First-principles data

Ca3Ga2P4 in Pnnm, temperature: 600 K by DFT-r2SCAN => κph ∥ a 1.3 W/(m K), b-direction phonon thermal conductivity kph 1.4 W/(m K), lattice thermal conductivity κl in the c direction 2.9 W/(m K)
SrPdRhO6 in P312 by DFT-r2SCAN => ΔE to next VB (same spin) 0.14 eV
Al2SiO5 in Cmcm, on the lattice of Al2TiO5 by HISS => average electron effective mass 0.40 m0
Al2Te3 in I41md by DD-r2SCANH => calculated direct band gap 3.065 eV [measured: Al2Te3 (hexagonal, P63mc): band gap = 2.2 eV]
HfZrCu2GeSi in I4mm by DFT-r2SCAN => bulk modulus K 149 GPa
Cs2PbAs2S6 in P-3m1 by r2SCAN+rVV10 => EFG tensor eigenvalue Vzz for As -20.6 ×10²¹ V/m², quadrupole asymmetry parameter for arsenic 0.00, unsigned quadrupole coupling constant (QCC) of As 155 MHz, max. NQR freq. (As) 77.4 MHz, EFG tensor eigenvalue Vzz for S -16.0 ×10²¹ V/m², quadrupole asymmetry parameter for sulfur 0.87
Sc6Ir2O in P21/c by DFT-r2SCAN => net spin moment 0.00 μB per atom
Ba4CeMn3(PO4)8 (42-1) surface in C2/m by DFT-r2SCAN => surface energy per unit area 0.66 J m⁻²
Sc5CAs2 in Pbam by DFT-r2SCAN => mean interband ε″ (800–2500 nm) 24
H_i at the Si0.75Ge0.25/Si(110) heterointerface, 2D concentration of 1.19×10¹⁴ atoms per cm² by DFT-HSE06 (remark: the alloy is an ordered stand-in) => segregation energy relative to bulk silicon -0.01 eV, interface segregation energy with respect to a bulk-like site in Si0.75Ge0.25 -0.01 eV, impurity energy in bulk Si0.75Ge0.25 relative to bulk silicon 0.01 eV
Ni0.57Ta0.43 glass by DFT-r2SCAN (remark: a learned potential made the glass) => harmonic cV at 500 K 0.219 J g⁻¹ K⁻¹, harmonic cV at 600 K 0.221 J g⁻¹ K⁻¹
rocksalt ZrC, (110) plane strained biaxially by +3%, remaining dimensions unchanged by DFT (LDA) (remark: without LO-TO splitting) => highest-frequency Γ mode without LO–TO splitting 427 cm⁻¹ [measured: unstrained ZrC (Fm-3m): zone-centre TO phonon = 13 THz, or 434 cm⁻¹ (zone-centre optical mode, TO and LO not distinguished)]
Ca6HfO8 in Fm-3m, N_O defect, Wyck. 24e, frac. coords 0.22 0 0, defect's lowest-energy growth limit by r2SCAN with HSE06 band edges => formation energy in the +3 charge state with the Fermi level at the valence band maximum -0.53 eV, formation energy in the +2 charge state with the Fermi level at the valence band maximum 0.20 eV, formation energy in the +1 charge state with the Fermi level at the valence band maximum 0.94 eV, formation energy in the 0 charge state with the Fermi level at the valence band maximum 2.36 eV, formation energy in the -1 charge state with the Fermi level at the valence band maximum 4.75 eV
TiTaGaC in P-3m1 by DFT-r2SCAN => frequency of the lowest Γ-point optical mode (negative values denote imaginary frequencies) 78.38 cm⁻¹
LaNiB3O7 in Cmme, temperature: 300 K by r2SCAN+U => frequency at which the normalised accumulated lattice thermal conductivity reaches 50% 87 cm⁻¹, frequency at which the normalised accumulated lattice thermal conductivity reaches 90% 468 cm⁻¹
ScFeGe in P-62m by DFT-r2SCAN => bulk modulus K 111 GPa